Computed values

| crystal | space group | theory | result |
|---|---|---|---|
| BaAlSnH | P3m1 | HSE06 | unit cell volume 97.24 Å³; number of formula units Z 1; volume per atom 24.31 Å³ |
| Pt$_{3}$ZnO$_{6}$ | Cmmm | GGA-PBEsol | unit cell volume 222.3 Å³; number of formula units Z 2; volume per atom 11.11 Å³ |
| LuSc$_{3}$O$_{6}$ | R$\bar{3}$ | MACE-MPA-0 (machine-learned potential) | unit cell volume (hexagonal axes) 394.9 Å³; number of formula units Z 3 |
| TlCuSc$_{2}$Se$_{4}$ | R3m | r²SCAN | unit cell volume (hexagonal axes) 570.0 Å³; number of formula units Z 3; volume per atom 23.75 Å³ |
| Fr$_{2}$NaLaBr$_{6}$ | Fm$\bar{3}$m | r2SCAN+rVV10 | unit cell volume 1521 Å³; number of atoms in the cell 40; volume per atom 38.02 Å³ |
| Be2AsN3 | Cmc21 | r²SCAN | unit cell volume 207.1 Å³; number of atoms in the cell 24 |
| Ir$_{2}$Pb | Pnma | r2SCAN+SOC | unit cell volume 208.3 Å³; number of formula units Z 4 |
| PdNi$_{7}$Ge$_{4}$ | P$\bar{3}$m1 | MACE-MPA-0 (machine-learned potential) | unit cell volume (Z = 1) 147.6 Å³; volume per atom 12.30 Å³ |
| NbS2 | P63mc | LDA | unit cell volume (6 atoms) 108.4 Å³; volume per atom 18.06 Å³ |
| CsNbO$_{3}$ | Amm2 | MACE-MPA-0+D3(BJ) (machine-learned potential) | unit cell volume (Z = 2) 188.9 Å³; volume per atom 18.89 Å³ |
| K2EuSiSe5 | P21/c | r²SCAN | unit cell volume (Z = 4) 1027 Å³ |
| SnGe2C4Si | I-42m | HSE06 | unit cell volume (16 atoms) 196.8 Å³; volume per atom 12.30 Å³ |
| Mg$_{4}$H$_{5}$F$_{3}$ | Imm2 | GGA-PBEsol | unit cell volume 250.4 Å³; number of atoms in the cell 24 |
| Na$_{2}$CdSe$_{2}$ | Ibam | r²SCAN | unit cell volume (20 atoms) 526.0 Å³ |
| P2H4Cl2 | C2/m | r2SCAN+D4 | unit cell volume 257.6 Å³; number of atoms in the cell 16 |
| LaTiTaO$_{6}$ | P$\bar{3}$1c | HSE06 | unit cell volume (Z = 2) 242.4 Å³; volume per atom 13.47 Å³ |
| NaInW$_{2}$O$_{8}$ | P$\bar{3}$m1 | GGA-PBEsol | unit cell volume 192.6 Å³; number of atoms in the cell 12 |
| TiIrMgAl | F-43m | SCAN | unit cell volume (Z = 4) 236.3 Å³ |
| Sc$_{9}$Ta$_{3}$Mo$_{8}$Ge$_{4}$Si$_{12}$ | Pm | r²SCAN | unit cell volume 585.0 Å³; number of formula units Z 1 |
| Ti$_{4}$Ir$_{3}$ | I4/mmm | r²SCAN | unit cell volume 211.3 Å³; number of atoms in the cell 14 |
| GaBiTe$_{2}$ | R$\bar{3}$m | LDA | unit cell volume (hexagonal axes) 353.0 Å³; number of atoms in the cell 12 |
| PbO$_{2}$ | I4$_{1}$/amd | PET-OMAD-S (machine-learned potential) | unit cell volume (Z = 4) 195.5 Å³; volume per atom 16.29 Å³ |
| La2C2Te | C2/m | r2SCAN+rVV10 | unit cell volume 234.3 Å³; number of atoms in the cell 10; volume per atom 23.43 Å³ |
| Ca$_{6}$Sn$_{2}$NF | Fm$\bar{3}$m | r²SCAN | unit cell volume (40 atoms) 939.6 Å³ |
| tetragonal La2ErAg | I4/mmm | MACE-MPA-0 (machine-learned potential) | unit cell volume (Z = 4) 486.3 Å³ |
| orthorhombic RbK2Mn2O4 | Cmcm | PBE+U | unit cell volume 689.8 Å³; number of atoms in the cell 36 |
| Co | Fm$\bar{3}$m | GGA-PBEsol | unit cell volume 41.43 Å³; number of atoms in the cell 4; volume per atom 10.36 Å³ |
| Hg$_{3}$In$_{2}$Te$_{6}$ | C2 | r2SCAN+rVV10 | unit cell volume 765.4 Å³; number of atoms in the cell 22; volume per atom 34.79 Å³ |
| Si$_{2}$CGe | P3m1 | GGA-PBE | unit cell volume (8 atoms) 124.6 Å³ |
| VBC | P-6m2 | MACE-MPA-0 (machine-learned potential) | unit cell volume (Z = 1) 22.29 Å³ |
| ordered Sn$_{0.5}$Ge$_{0.5}$O$_{2}$ | Cmmm | MACE-MPA-0 (machine-learned potential) | unit cell volume 133.5 Å³; number of atoms in the cell 12 |
| CsGeN | P4/nmm | PET-MAD-S 1.6+D3(BJ) (machine-learned potential) | unit cell volume 193.8 Å³; number of formula units Z 2; volume per atom 32.29 Å³ |